Calculated properties

orthorhombic Cs₂ZrSeCl₄ [Immm, orthorhombic]; r2SCAN (remark: without LO-TO splitting); highest Γ-point phonon frequency 301 cm-1
monoclinic HgGaF₄ [P2/m, monoclinic]; r2SCAN (remark: without LO-TO splitting); highest Γ-point phonon frequency 635 cm-1
Heusler LuPd₂Sn; PBEsol (remark: without LO-TO splitting); highest Γ-point phonon frequency 138 cm-1
trigonal ThAg₂P₂ [P3̄m1, trigonal]; r2SCAN (remark: without LO-TO splitting); highest Γ-point phonon frequency 290 cm-1
tetragonal NaLi₂BN₂ [I4mm, tetragonal]; r2SCAN (remark: without LO-TO splitting); highest Γ-point phonon frequency 1731 cm-1
trigonal Hf₂TiC₃ [P3̄m1, trigonal]; r2SCAN (remark: without LO-TO splitting); highest Γ-point phonon frequency 690 cm-1
tetragonal ScB₂C₂ [P4/mbm, tetragonal]; PET-OMAD-S (machine-learned potential) (remark: without LO-TO splitting); highest Γ-point phonon frequency 1412 cm-1
tetragonal Li₂CP₂ [I4/mmm, tetragonal]; LDA (remark: without LO-TO splitting); highest Γ-point phonon frequency 1252 cm-1
BeH2 [P42/mnm]; PBEsol (remark: without LO-TO splitting); highest Γ-point phonon frequency 1747 cm-1
AlB2-type ZrB₂ [P6/mmm, hexagonal], at 2.5 GPa; PET-OMAD-S (machine-learned potential) (remark: without LO-TO splitting); highest Γ-point phonon frequency 751 cm-1
hexagonal TaW₂N₃ [P6̄2m, hexagonal]; PBEsol (remark: without LO-TO splitting); highest Γ-point phonon frequency 591 cm-1
AlBNAs [R3m]; PBEsol (remark: without LO-TO splitting); highest Γ-point phonon frequency 866 cm-1